At the r2SCAN + spin-orbit coupling level, Bi5Nb3O15 (Pnc2) (remark: The holes are so heavy that they may hop rather than move in bands, which the calculation assumes) shows an intrinsic b-axis thermopower at 900 K of -890 μV K⁻¹.
At the r2SCAN + spin-orbit coupling level, hexagonal Na3P (P63/mmc) (remark: The undoped crystal's own electrons and holes change the coefficient by 10 μV/K or more up to 10¹⁸ per cm³ at 900 K, and the second set's often at heavier doping and lower temperature too. Those values hang on the gap, and on giving electrons and holes the same relaxation time. r2SCAN usually makes a gap too narrow. HSE06 gives these bands a gap of 1.08 eV) shows an intrinsic a-axis thermopower at 600 K of -619 μV K⁻¹, an intrinsic a-axis thermopower at 900 K of -388 μV K⁻¹, an intrinsic c-axis thermopower at 600 K of -770 μV K⁻¹ and an intrinsic c-axis thermopower at 900 K of -511 μV K⁻¹.
At the HSE06 + spin-orbit coupling level, GaSb shows a S_undoped(600 K) of -382 μV K⁻¹ and a S_undoped(900 K) of -276 μV K⁻¹.
According to HSE06 + spin-orbit coupling, Ag2CdSnS4 (I-42m) has a S_undoped(900 K) of -490 μV K⁻¹.
At the r2SCAN + spin-orbit coupling level, CaAgSb (Pnma) (remark: The undoped crystal's own electrons and holes change the coefficient by 10 μV/K or more up to 10¹⁸ per cm³ at 300 K, up to 10¹⁹ at 600 K and up to 10¹⁹ at 900 K, and the second set's often at heavier doping and lower temperature too. Those values hang on the gap, and on giving electrons and holes the same relaxation time. r2SCAN usually makes a gap too narrow. HSE06 gives these bands a gap of 0.33 eV) shows a S_undoped(300 K) of 85 μV K⁻¹, a S_undoped(600 K) of 33 μV K⁻¹ and a S_undoped(900 K) of 9 μV K⁻¹.
At the HSE06 + spin-orbit coupling level, BiInSe2 (R3m) shows a S_undoped(300 K) of -3 μV K⁻¹, a S_undoped(600 K) of 22 μV K⁻¹ and a S_undoped(900 K) of 36 μV K⁻¹.
According to HSE06 + spin-orbit coupling, Sc4GeTe4 (C2/m) has a S_undoped(300 K) of -21 μV K⁻¹, a S_undoped(600 K) of -31 μV K⁻¹ and a S_undoped(900 K) of -34 μV K⁻¹.
At the HSE06 + spin-orbit coupling level, La4N2Te2S (C2/m) shows a thermoelectric power of the undoped crystal along its lowest-resistivity direction at 600 K of -804 μV K⁻¹, a thermoelectric power of the undoped crystal along its lowest-resistivity direction at 900 K of -496 μV K⁻¹, an undoped Seebeck coefficient along the second-best conducting direction at 600 K of 1013 μV K⁻¹, an undoped Seebeck coefficient along the second-best conducting direction at 900 K of 725 μV K⁻¹, an intrinsic thermopower along the third most conductive direction at 600 K of 54 μV K⁻¹ and an intrinsic thermopower along the third most conductive direction at 900 K of 48 μV K⁻¹.
According to r2SCAN + spin-orbit coupling, CuGa3As2Se2 (P-4m2) (remark: The undoped crystal's own electrons and holes change the coefficient by 10 μV/K or more up to 10¹⁹ per cm³ at 600 K and up to 10²⁰ at 900 K, and the second set's often at heavier doping and lower temperature too. Those values, of which some even have their sign reversed, hang on the gap, and on giving electrons and holes the same relaxation time. r2SCAN usually makes a gap too narrow. HSE06 gives these bands a gap of 0.91 eV) has an intrinsic a-axis thermopower at room temperature of -347 μV K⁻¹, an intrinsic a-axis thermopower at 600 K of -166 μV K⁻¹, an intrinsic a-axis thermopower at 900 K of -130 μV K⁻¹, an intrinsic c-axis thermopower at room temperature of -390 μV K⁻¹, an intrinsic c-axis thermopower at 600 K of -211 μV K⁻¹ and an intrinsic c-axis thermopower at 900 K of -182 μV K⁻¹.
According to HSE06 + spin-orbit coupling, InAsTe3 (P21/m) has a S_undoped(300 K) of -49 μV K⁻¹, a S_undoped(600 K) of -59 μV K⁻¹ and a S_undoped(900 K) of -90 μV K⁻¹.
According to HSE06 + spin-orbit coupling, Ag2CdSiSe2S2 (C2) has a thermoelectric power of the undoped crystal along its lowest-resistivity direction at 900 K of -608 μV K⁻¹, an undoped Seebeck coefficient along the second-best conducting direction at 900 K of -632 μV K⁻¹ and an intrinsic thermopower along the third most conductive direction at 900 K of -886 μV K⁻¹.
According to r2SCAN + spin-orbit coupling, CaYCuSe3 (Cmcm) has a S_undoped(600 K) of -243 μV K⁻¹ and a S_undoped(900 K) of -223 μV K⁻¹.
According to HSE06 + spin-orbit coupling, α-NaSbS2 has a S_undoped(900 K) of -78 μV K⁻¹.